Simulation summary

Compound	Space group	Method	Result
monoclinic Al(NH<sub>2</sub>)F<sub>2</sub>	Cc, No. 9	vdW-DF3-opt2	unit cell volume (Z = 4) 195.4 Å³
tetragonal AgTi	I4<sub>1</sub>/amd, No. 141	optB88-vdW	unit-cell volume (8 atoms) 138.1 Å³; volume per atom 17.26 Å³
monoclinic Mg<sub>2</sub>Si<sub>2</sub>As<sub>3</sub>P	C2, No. 5	r2SCANh	unit cell volume 361.3 Å³; number of formula units Z 2
trigonal MgCd<sub>2</sub>S<sub>3</sub>	P3m1, No. 156	DFT-LDA	unit-cell volume 138.6 Å³; number of formula units Z 1
rhombohedral NaLuO<sub>2</sub>	R3m, No. 160	HSE06 hybrid DFT	unit cell volume (hexagonal axes, Z = 9) 480.6 Å³
tetragonal In<sub>2</sub>AlPAs<sub>2</sub>	I-4m2, No. 119	PET-OMAD-S (machine-learned potential)	unit cell volume 304.9 Å³; number of formula units Z 2
LaCu8Al4	I4/mmm	r2SCAN meta-GGA	unit cell volume 373.9 Å³; number of atoms in the cell 26
hexagonal LaIr<sub>3</sub>Al<sub>2</sub>	P6/mmm, No. 191	r2SCAN meta-GGA	cell volume V (Z = 1) 105.1 Å³
cubic Ta<sub>3</sub>Fe	Fm-3m, No. 225	r2SCAN meta-GGA	cell volume V 255.7 Å³; number of formula units Z 4
tetragonal Ba<sub>2</sub>Au<sub>3</sub>Al<sub>4</sub>As	P-4m2, No. 115	r2SCAN+SOC	cell volume V (Z = 1) 225.6 Å³
tetragonal Sr<sub>3</sub>HfSnO<sub>7</sub>	I4mm, No. 107	MACE-MPA-0 (machine-learned potential)	conventional cell volume (24 atoms) 355.5 Å³; volume per atom 14.81 Å³
Ba3InO	Pm-3m	HSE06 hybrid DFT	volume of the unit cell (5 atoms) 167.5 Å³
hexagonal Zr<sub>5</sub>VC<sub>2</sub>N<sub>4</sub>	P-6m2, No. 187	r2SCAN meta-GGA	cell volume (12 atoms) 141.8 Å³
Ca3SeC3	Cmmm	optB86b-vdW	unit cell volume 290.7 Å³; number of atoms in the cell 14; volume per atom 20.77 Å³
monoclinic BiNbO<sub>4</sub>	C2/c, No. 15	r2SCAN+rVV10	cell volume (24 atoms) 312.5 Å³; volume per atom 13.02 Å³
tetragonal La<sub>2</sub>NiN<sub>2</sub>	I4/mmm, No. 139	DFT (PBEsol)	unit cell volume 165.0 Å³; number of atoms in the cell 10